Computed values

Within DFT (r2SCAN), Ca₂YNi₉ [R3̄m, no. 166] is found to have an elastic constant (C11) of 203 GPa, an elastic constant (C12) of 99.1 GPa, an elastic constant (C13) of 74.8 GPa, an elastic constant (C33) of 222 GPa, an elastic constant (C44) of 56.5 GPa and an elastic constant (C14) of 9.4 GPa. Within DFT (r2SCAN), Ag₅Se₂S [Imm2, no. 44] is found to have an elastic constant (C11) of 77.7 GPa, an elastic constant (C12) of 40.0 GPa, an elastic constant (C13) of 53.6 GPa, an elastic constant (C22) of 52.9 GPa, an elastic constant (C23) of 35.3 GPa and an elastic constant (C33) of 58.7 GPa. Within DFT (r2SCAN), La3Mg4Ir4 [Immm] is found to have an elastic constant (C11) of 118 GPa, an elastic constant (C12) of 78.1 GPa, an elastic constant (C13) of 79.8 GPa, an elastic constant (C22) of 125 GPa, an elastic constant (C23) of 55.9 GPa and an elastic constant (C33) of 127 GPa. D022 VPt3 [I4/mmm] was studied in DFT (r2SCAN), where its elastic constant (C11) equals 368 GPa, its elastic constant (C12) equals 216 GPa, its elastic constant (C13) equals 196 GPa, its elastic constant (C33) equals 362 GPa, its elastic constant (C44) equals 143 GPa and its elastic constant (C66) equals 174 GPa. C12H32Se2Si4 [P-1] was studied in r2SCAN+rVV10, where its elastic constant (C24) equals -0.7 GPa, its elastic constant (C25) equals -0.7 GPa, its elastic constant (C26) equals -2.3 GPa, its elastic constant (C34) equals 3.5 GPa, its elastic constant (C35) equals 1.3 GPa and its elastic constant (C36) equals -0.3 GPa. ZnC₄N₂H₄I₂ [P2₁/m, no. 11] was studied in r2SCAN+rVV10, where its elastic constant (C46) equals -1.1 GPa. ZnInGeAs3 [Cm] was studied in r2SCAN+rVV10, where its elastic constant (C11) equals 129 GPa, its elastic constant (C12) equals 30.8 GPa, its elastic constant (C13) equals 40.5 GPa, its elastic constant (C22) equals 121 GPa, its elastic constant (C23) equals 45.9 GPa and its elastic constant (C33) equals 116 GPa. Within DFT (r2SCAN), Sc3GaN [Cmcm] is found to have an elastic constant (C44) of 92.1 GPa, an elastic constant (C55) of 82.5 GPa and an elastic constant (C66) of 78.2 GPa. Within DFT (r2SCAN), Ti₃Mo₂ [I4/mmm, no. 139] (remark: elastically unstable) is found to have an elastic constant (C11) of 221 GPa, an elastic constant (C12) of 116 GPa, an elastic constant (C13) of 124 GPa, an elastic constant (C33) of 179 GPa, an elastic constant (C44) of -10.8 GPa and an elastic constant (C66) of 28.2 GPa. C₂H₁₀GaN [C2/c, no. 15] was studied in r2SCAN+rVV10, where its elastic constant (C44) equals 4.9 GPa, its elastic constant (C55) equals 5.0 GPa, its elastic constant (C66) equals 5.4 GPa, its elastic constant (C15) equals 0.7 GPa, its elastic constant (C25) equals 1.2 GPa and its elastic constant (C35) equals -2.0 GPa. Within DFT (r2SCAN), KH₂PO₃S [Cm, no. 8] is found to have an elastic constant (C11) of 36.9 GPa, an elastic constant (C12) of 26.9 GPa, an elastic constant (C13) of 13.9 GPa, an elastic constant (C22) of 59.1 GPa, an elastic constant (C23) of 8.1 GPa and an elastic constant (C33) of 42.0 GPa. InSe3 [P1] was studied in r2SCAN+rVV10, where its elastic constant (C45) equals 1.4 GPa, its elastic constant (C46) equals -0.9 GPa and its elastic constant (C56) equals 0.5 GPa. Er₂Mo₂C₃ [C2/m, no. 12] was studied in DFT (r2SCAN), where its elastic constant (C46) equals -16.3 GPa. Within r2SCAN+rVV10, SrAl₂Te₄ [Cccm, no. 66] is found to have an elastic constant (C11) of 73.8 GPa, an elastic constant (C12) of 16.6 GPa, an elastic constant (C13) of 15.5 GPa, an elastic constant (C22) of 48.7 GPa, an elastic constant (C23) of 12.5 GPa and an elastic constant (C33) of 49.9 GPa. Ba₃MgRhO₆ [R3̄c, no. 167] was studied in DFT (r2SCAN), where its elastic constant (C11) equals 186 GPa, its elastic constant (C12) equals 86.1 GPa, its elastic constant (C13) equals 52.9 GPa, its elastic constant (C33) equals 215 GPa, its elastic constant (C44) equals 38.1 GPa and its elastic constant (C14) equals 1.8 GPa. LaAl₂B₂₈ [P1, no. 1] was studied in DFT (r2SCAN), where its elastic constant (C45) equals 13.6 GPa, its elastic constant (C46) equals -3.6 GPa and its elastic constant (C56) equals -0.4 GPa. Within DFT (r2SCAN), MgHfB4 [P6/mmm] is found to have an elastic constant (C11) of 553 GPa, an elastic constant (C12) of 34.6 GPa, an elastic constant (C13) of 51.4 GPa, an elastic constant (C33) of 354 GPa and an elastic constant (C44) of 84.0 GPa. Bi₂(SeO₃)₂(SeO₄) [C2/c, no. 15] was studied in DFT (r2SCAN), where its elastic constant (C44) equals 31.7 GPa, its elastic constant (C55) equals 25.5 GPa, its elastic constant (C66) equals 14.0 GPa, its elastic constant (C15) equals 2.5 GPa, its elastic constant (C25) equals -7.2 GPa and its elastic constant (C35) equals 8.8 GPa. Within DFT (r2SCAN), LaIr₂ [Fd3̄m, no. 227] is found to have an elastic constant (C11) of 257 GPa, an elastic constant (C12) of 152 GPa and an elastic constant (C44) of 81.2 GPa. Within DFT (r2SCAN), YB₆ [Pm3̄m, no. 221] is found to have an elastic constant (C11) of 482 GPa, an elastic constant (C12) of 28.6 GPa and an elastic constant (C44) of 39.1 GPa. Within DFT (r2SCAN), W₃Cr₂ [P4/mmm, no. 123] is found to have an elastic constant (C11) of 523 GPa, an elastic constant (C12) of 167 GPa, an elastic constant (C13) of 186 GPa, an elastic constant (C33) of 530 GPa, an elastic constant (C44) of 119 GPa and an elastic constant (C66) of 125 GPa. Within r2SCAN+rVV10, TaNb₂Te₆ [C2/m, no. 12] is found to have an elastic constant (C44) of 32.7 GPa, an elastic constant (C55) of 21.1 GPa, an elastic constant (C66) of 33.5 GPa, an elastic constant (C15) of 2.1 GPa, an elastic constant (C25) of 6.5 GPa and an elastic constant (C35) of 23.6 GPa. Within DFT (r2SCAN), TaCo4Cu [F-43m] is found to have an elastic constant (C11) of 262 GPa, an elastic constant (C12) of 172 GPa and an elastic constant (C44) of 76.2 GPa. Sr2MnPd3Ge4 [P-4m2] was studied in DFT (r2SCAN), where its elastic constant (C11) equals 134 GPa, its elastic constant (C12) equals 42.5 GPa, its elastic constant (C13) equals 74.1 GPa, its elastic constant (C33) equals 118 GPa, its elastic constant (C44) equals 43.0 GPa and its elastic constant (C66) equals 24.0 GPa. Ga2Te3 [Imm2] was studied in r2SCAN+rVV10 and r2SCAN, where its elastic constant (C11) equals 77.3 GPa, its elastic constant (C12) equals 6.2 GPa, its elastic constant (C13) equals 18.2 GPa, its elastic constant (C22) equals 65.0 GPa, its elastic constant (C23) equals 19.4 GPa and its elastic constant (C33) equals 43.7 GPa. CuC₁₀N₄H₄S₄Cl₂ [P1̄, no. 2] was studied in r2SCAN+rVV10, where its elastic constant (C24) equals -3.4 GPa, its elastic constant (C25) equals 2.1 GPa, its elastic constant (C26) equals -13.5 GPa, its elastic constant (C34) equals -2.8 GPa, its elastic constant (C35) equals 7.5 GPa and its elastic constant (C36) equals -0.8 GPa. Within r2SCAN+rVV10, AuAl₅Te₈ [P4̄2m, no. 111] is found to have an elastic constant (C11) of 56.7 GPa, an elastic constant (C12) of 34.8 GPa, an elastic constant (C13) of 26.2 GPa, an elastic constant (C33) of 51.2 GPa, an elastic constant (C44) of 22.8 GPa and an elastic constant (C66) of 32.2 GPa. Sr₃Ga₄Si₂ [C2/m, no. 12] was studied in DFT (r2SCAN), where its elastic constant (C44) equals 48.7 GPa, its elastic constant (C55) equals 49.7 GPa, its elastic constant (C66) equals 44.4 GPa, its elastic constant (C15) equals -9.6 GPa, its elastic constant (C25) equals -9.1 GPa and its elastic constant (C35) equals -16.7 GPa. La₆PTe₃S₂ [C2/m, no. 12] was studied in r2SCAN+rVV10, where its elastic constant (C44) equals 56.5 GPa, its elastic constant (C55) equals 56.2 GPa, its elastic constant (C66) equals 40.4 GPa, its elastic constant (C15) equals -24.8 GPa, its elastic constant (C25) equals 24.7 GPa and its elastic constant (C35) equals 0.1 GPa. Within DFT (r2SCAN), CaCuGeO₄·H₂O [P2₁/c, no. 14] is found to have an elastic constant (C11) of 129 GPa, an elastic constant (C12) of 51.9 GPa, an elastic constant (C13) of 54.3 GPa, an elastic constant (C22) of 132 GPa, an elastic constant (C23) of 62.0 GPa and an elastic constant (C33) of 176 GPa. Within DFT (r2SCAN), YFeBN [P4/nmm, no. 129] is found to have an elastic constant (C11) of 258 GPa, an elastic constant (C12) of 175 GPa, an elastic constant (C13) of 80.7 GPa, an elastic constant (C33) of 334 GPa, an elastic constant (C44) of 111 GPa and an elastic constant (C66) of 166 GPa. Bi₂RuO₆ [C2/m, no. 12] was studied in DFT (r2SCAN), where its elastic constant (C11) equals 135 GPa, its elastic constant (C12) equals 88.1 GPa, its elastic constant (C13) equals 70.3 GPa, its elastic constant (C22) equals 301 GPa, its elastic constant (C23) equals 88.3 GPa and its elastic constant (C33) equals 167 GPa.